DFT results

Task: estimate the r²SCAN+rVV10, harmonic result for NiSbAs (space group P213).
Answer: r²SCAN maximum phonon frequency ω_max 252 1/cm, r2SCAN vibrational entropy at 298 K 96.0 J/(mol K), most negative vibrational frequency with the r2SCAN meta-GGA (0 if all frequencies are real) 0 1/cm, square root of the one-axis MSD of antimony atoms at 0 K calculated with the r²SCAN functional 0.0346 Å, average vibrational frequency of Sb (r2SCAN) 135 1/cm and mean force constant of Sb (r2SCAN) 149 N/m